First-principles data

r²SCAN predicts that AgCu3Cl4 (I-42m) has a closest Cu–Cl contact distance of 2.32 Å and a closest Ag–Cl contact distance of 2.58 Å. r2SCAN+rVV10 gives bcc W(110) with a TbMg(100) overlayer, lattice match 2 a work of separation per unit area of 3.21 J m-2, a shortest interatomic distance across the interface of 2.88 Å and a contact potential difference Φ(TbMg) − Φ(W) of -2.07 eV. r2SCAN+rVV10 gives tellurite (TeO2) a per-atom electron population of the occupied Te(5s) states of 1.5, a tellurium 5s band centre (filled states only, valence band top at zero) of -8.86 eV, a per-atom electron population of the occupied Te(5p) states of 1.9, a tellurium 5p band centre (filled states only, valence band top at zero) of -4.69 eV, a per-atom electron population of the occupied O(2p) states of 4.9 and an oxygen 2p band centre (filled states only, valence band top at zero) of -3.25 eV. r2SCAN+rVV10 gives Cs2MoO2S2 (C2/c) a volume per atom of 27.5 Å³ per atom. r²SCAN predicts that ZnPuO4 (Pnc2) has a distance to the convex hull of 64 meV/atom, a cohesive energy of 4.96 eV atom⁻¹, a density of 8.11 g/cm^3 and a formation energy per atom including spin-orbit coupling of -2.352 eV atom⁻¹. r²SCAN gives Cr3Rh4Ge (I4/mmm) an average atomic basin volume of chromium from Bader analysis of 10.2 Å^3, an average atomic basin volume of rhodium from Bader analysis of 16.4 Å^3 and an average atomic basin volume of germanium from Bader analysis of 12.9 Å^3. r²SCAN gives Ag3POSe3 (Cm) an E_f of -0.42 eV atom⁻¹. HSE gives an As atom occupying a Ge lattice site in cristobalite-like GeSe2 (I-42d) an emission linewidth at room temperature for electron capture by the +1 charge state of 0.40 eV.